Simulation summary

Hf2FeZn (P4/mmm) by DFT (r2SCAN) → hafnium site moment -0.35 Bohr magnetons, iron site moment 1.76 Bohr magnetons, zinc site moment -0.05 Bohr magnetons
GaN channel with an a-Mg<sub>0.6</sub>P<sub>0.4</sub>O<sub>1.6</sub> dielectric by r2SCAN with hybrid band edges (remark: a learned potential made the glass) → valence band offset (VBO, hole barrier) 1.655 eV
C<sub>12</sub>H<sub>24</sub>MnN<sub>6</sub>O<sub>8</sub> (P-1, #2) by hybrid DFT (HSE06) → theoretical direct band gap 3.23 eV
crystalline MoVN<sub>2</sub> gate on a-Al<sub>2</sub>O<sub>3</sub> by r2SCAN with HSE06 band edges (remark: a learned potential made the glass; doubtful) → p-type Schottky barrier height 4.559 eV
TiSn3O8 (Immm) by DFT (r2SCAN) → average static dielectric constant 18.3, average polar optical phonon energy ħω_po 78 meV, average phonon energy 48 meV
Rh<sub>2</sub>GeSb (Pmn2<sub>1</sub>, #31) by DFT (r2SCAN) → CIE 1976 lightness 78, colour parameter a* -1, yellowness (b*) 4, C* (CIELAB color) 4
ZrRuPdIn (F-43m, #216) by DFT (r2SCAN) (remark: elastically unstable) → mass per unit volume 9.93 g/cm^3
GaGeAsSe (P3m1) by r2SCAN+rVV10 → elastic constant C<sub>11</sub> 118 GPa, elastic constant C<sub>12</sub> 26.9 GPa, elastic constant C<sub>13</sub> 14.3 GPa, elastic constant C<sub>33</sub> 26.2 GPa, elastic constant C<sub>44</sub> 10.8 GPa, elastic constant C<sub>14</sub> -6.1 GPa
LaPtAuAl2, (100) film, about 9 Å thick (on the ordered crystal's own axes) by hybrid DFT (HSE06) → vacuum work function 3.90 eV
Pt<sub>4</sub>InGe<sub>3</sub> (010) (Cmc2<sub>1</sub>, #36) by DFT (r2SCAN) → surface formation energy 1.16 J m-2
Cs<sub>2</sub>Se<sub>3</sub>S<sub>2</sub> (C2/m, #12) by r2SCAN+rVV10 → reflectance at a wavelength of 450 nm 24 %, reflectance at a wavelength of 550 nm 23 %, reflectance at a wavelength of 633 nm 24 %, reflectance at a wavelength of 650 nm 25 %
perovskite GdScO<sub>3</sub> by vdW-DF2 → E<sub>f</sub> -3.86 eV per atom
Sc<sub>6</sub>Si<sub>2</sub>BiSe<sub>3</sub> (C2/m, #12) by DFT (r2SCAN) → resistivity–mean free path product along the worst axis 40.5 ×10⁻¹⁶ Ω m²
Sc<sub>3</sub>Ru<sub>3</sub>SiSb<sub>2</sub> (P-62m, #189), antimony-121 Mössbauer spectra by DFT (r2SCAN) → Sb IS vs. InSb 2.32 mm/s, electric quadrupole interaction parameter eQV_zz for antimony 4.00 mm/s, V<sub>zz</sub> at the Sb nucleus -9.13 ×10²¹ V/m², EFG asymmetry parameter η at the Sb site 0.00
Cs<sub>2</sub>SnBrI<sub>3</sub> (100) (Immm, #71), film thickness 14.4 Å by HISS → E<sub>vac</sub> − E<sub>VBM</sub> 5.06 eV
Sc<sub>6</sub>SiS<sub>4</sub> (Cmcm, #63) by DFT (r2SCAN) → V<sub>zz</sub> at the Si nucleus 2.73 ×10²¹ V/m², EFG asymmetry parameter η at the Si site 0.76